Calculated properties

Within MACE-MPA-0 (machine-learned potential), Mo5Ti2 [C2/m] is found to have a conventional cell volume (Z = 2) of 221.6 Å³.

Within PET-MAD-S 1.6 (machine-learned potential), InB4N3P2 [R3m] is found to have a cell volume (hexagonal axes, Z = 3) of 301.5 Å³.

Within DFT (r2SCAN), Be5Ti [P6/mmm] is found to have a volume of the conventional unit cell of 56.42 Å³, a number of atoms in the cell of 6 and a volume per atom of 9.403 Å³.

Al6Mo2Nb [C222] was studied in MACE-MPA-0 (machine-learned potential), where its cell volume V (18 atoms) equals 285.1 Å³.

MnLa3Sb [P4mm] was studied in DFT-PBEsol, where its unit cell volume (Z = 1) equals 136.4 Å³.

Al3Pt2 [P-3m1] was studied in SCAN, where its unit cell volume equals 77.90 Å³, its number of formula units Z equals 1 and its volume per atom equals 15.58 Å³.

B1 AgCl was studied in rSCAN, where its volume of the conventional unit cell equals 169.4 Å³ and its number of atoms in the cell equals 8.

BaAu3Tl3 [Pmmn] was studied in DFT-PBEsol, where its volume of the unit cell equals 353.6 Å³ and its number of atoms in the cell equals 14.

Within MACE-MPA-0 (machine-learned potential), Ti2Ta2Ru2Co3Ni3 [R3m] is found to have a unit cell volume (hexagonal axes, 36 atoms) of 482.8 Å³ and a volume per atom of 13.41 Å³.

Within DFT-PBE, ordered Zr0.5Ti4.5Ge3 [Amm2] is found to have a unit cell volume (32 atoms) of 532.0 Å³.

Within DFT-PBEsol, Pd3ZnPu2 [R-3m] is found to have a volume of the conventional unit cell (hexagonal axes) of 322.3 Å³ and a number of atoms in the cell of 18.

CoRbF6 [R-3m] was studied in PET-OMat-S (machine-learned potential), where its unit cell volume (hexagonal axes, 24 atoms) equals 396.2 Å³.

Pb2OFBr [Cmme] was studied in DFT-PBEsol, where its unit cell volume (Z = 4) equals 427.9 Å³.

Within DFT-PBE, LiAsF6 [R-3] is found to have a cell volume V (hexagonal axes, 24 atoms) of 314.4 Å³.

Within SevenNet-0 (machine-learned potential), Au5SnSb [P4/mmm] is found to have a unit cell volume of 149.9 Å³ and a number of atoms in the cell of 7.

PtNi2Y2 [Immm] was studied in DFT (r2SCAN), where its volume of the conventional unit cell equals 181.3 Å³ and its number of atoms in the cell equals 10.

Within DFT (r2SCAN), Ti9Ge2N8 [P63/mmc] is found to have a unit cell volume of 403.6 Å³ and a number of atoms in the cell of 38.

Al2Ga3N4As [Cm] was studied in DFT-PBEsol, where its unit cell volume equals 253.7 Å³ and its number of atoms in the cell equals 20.

Within GFN1-xTB (tight binding), SnSi7 [P3m1] is found to have a volume of the unit cell of 184.4 Å³ and a number of atoms in the cell of 8.

Within PET-OMat-S (machine-learned potential), Nb4N5 [I4/m] is found to have a cell volume V of 207.7 Å³, a number of formula units Z of 2 and a volume per atom of 11.54 Å³.

Within r2SCAN+rVV10, PbS3 [P21/m] is found to have a volume of the unit cell (Z = 2) of 213.0 Å³.

CdZn2Pt6Rh3 [C2/m] was studied in DFT (r2SCAN), where its cell volume V equals 354.5 Å³ and its number of formula units Z equals 2.

Within DFT-PBEsol, Zn2CdTe3 [Cc] is found to have a unit-cell volume (Z = 4) of 715.9 Å³.

TiTl2I2Br4 [I4/mmm] was studied in r2SCAN+rVV10, where its unit-cell volume (18 atoms) equals 581.9 Å³.